{"formula": "CdI2-type Cl2Ti", "xc": "B3LYP", "remark": "it relaxed far from the starting structure", "calculated smallest direct gap [eV]": 3.18}
{"formula": "LaTa7O19", "sg": "P-6c2", "xc": "r2SCAN", "ratio of bulk modulus to shear modulus": 5.56, "speed of sound (longitudinal) [km s⁻¹]": 5.45, "speed of sound (transverse waves) [km s⁻¹]": 2.08, "mean sound velocity vm [km s⁻¹]": 2.35, "ΘD [K]": 302, "minimum lattice thermal conductivity κ_min [W/m·K]": 0.99}